Computed values

We ran HSE06 on MgO in P42/mnm and found that its unit cell volume (Z = 4) is 98.82 Å³.
We ran PET-MAD-S 1.6 (machine-learned potential) on InGaAlSb3 in P3m1 and found that its cell volume V (Z = 1) is 186.6 Å³.
When Rb2PbSnF6 in P4/mmm is calculated with SevenNet-0 (machine-learned potential), the unit cell volume is 222.7 Å³ and the number of atoms in the cell is 10.
When Sb2NbVO10 in Pm is calculated with PBEsol, the conventional cell volume is 205.1 Å³ and the number of formula units Z is 1.
We ran HSE06 on Zr6Cr3Ir2Pd in Cmmm and found that its unit-cell volume (Z = 2) is 430.4 Å³.
When HfAg in P4/nmm is calculated with r2SCAN, the unit cell volume is 76.92 Å³, the number of formula units Z is 2 and the volume per atom is 19.23 Å³.
We ran PET-OMat-S (machine-learned potential) on NaCl-type SnSb and found that its cell volume is 236.0 Å³ and its number of atoms in the cell is 8.
We ran HISS on Ti8CN in Fm-3m and found that its unit cell volume is 578.9 Å³ and its number of formula units Z is 4.
When Rb2CrBr4 in I4/mmm is calculated with r2SCAN, the conventional cell volume is 475.3 Å³, the number of formula units Z is 2 and the volume per atom is 33.95 Å³.
We ran r2SCAN on Sr2Ti2Sb2OF2 in I4/mmm and found that its unit-cell volume (Z = 2) is 355.7 Å³.
When GaGeH3CO3 in P-31c is calculated with r²SCAN+D4, the conventional cell volume (36 atoms) is 424.8 Å³.
We ran r2SCAN on Pd2Cu3In in P-62m and found that its volume of the unit cell is 86.04 Å³ and its number of formula units Z is 1.
When In2Ga2PAs3 in P3m1 is calculated with HISS+SOC, the cell volume V is 195.6 Å³ and the number of formula units Z is 1.
When Sr7Ag24BeF48 in Cm is calculated with r2SCAN, the unit cell volume (Z = 2) is 2674 Å³.
We ran BLYP on zinc-blende CdTe and found that its volume of the unit cell (8 atoms) is 303.2 Å³ and its volume per atom is 37.90 Å³.
When ordered Zn0.25Hg0.75P2 in C2/m is calculated with r²SCAN+D3(BJ), the cell volume (24 atoms) is 479.8 Å³.
We ran LDA on LaN2 in I4/mmm and found that its cell volume is 82.23 Å³ and its number of formula units Z is 2.
We ran r2SCAN on PdNiPtSi2 in Pmc21 and found that its volume of the conventional unit cell (Z = 2) is 132.4 Å³ and its volume per atom is 13.24 Å³.
We ran OFR2 on TiNb4C4 in I4/m and found that its cell volume is 220.1 Å³, its number of atoms in the cell is 18 and its volume per atom is 12.23 Å³.
We ran GFN1-xTB (tight binding) on As2AlB3N6 in P3m1 and found that its cell volume V is 130.2 Å³ and its number of formula units Z is 1.
When ZnCdTe2 in P-4m2 is calculated with bond-order (force field), the cell volume is 244.8 Å³ and the number of formula units Z is 2.
We ran Stillinger-Weber (force field) on Hg5Se2Te3 in R3m and found that its cell volume (hexagonal axes) is 941.9 Å³ and its number of formula units Z is 3.
When Cs5BiCrO3 in Cmcm is calculated with r2SCAN, the volume of the conventional unit cell (40 atoms) is 1520 Å³.
We ran PET-OMat-S (machine-learned potential) on TaIrRhZn in I-4m2 and found that its unit cell volume is 120.1 Å³, its number of formula units Z is 2 and its volume per atom is 15.01 Å³.